Computed values

optB88-vdW predicts that Zr3FeRh2 (space group P4/mmm) has a total magnetic moment per formula unit of 0.65 μB.
r2SCAN+rVV10 predicts that BaHSI (space group R3m) has a total magnetic moment per formula unit of 0.00 μB.